Simulation summary

Au2 Mg1 Sn1 (Fm-3m, no. 225) was studied in GGA-PBEsol, where its unit cell volume (16 atoms) equals 304.7 Å³.